First-principles data

Within r2SCAN meta-GGA, Pt8 Ti1 (space group I4/mmm) is found to have a unit-cell volume (18 atoms) of 272.8 Å³ and a volume per atom of 15.15 Å³. Al2 La1 O6 Y1 (space group R32) was studied in SevenNet-l3i5 (machine-learned potential), where its unit-cell volume (hexagonal axes, 30 atoms) equals 324.6 Å³. Within r2SCAN meta-GGA, B4 Cu1 O10 Y2 (space group P21/c) is found to have a unit-cell volume (34 atoms) of 309.1 Å³. Within DFT (PBEsol), In1 N3 Sc1 Y1 (space group I4mm) is found to have a unit-cell volume of 153.3 Å³ and a number of atoms in the cell of 12.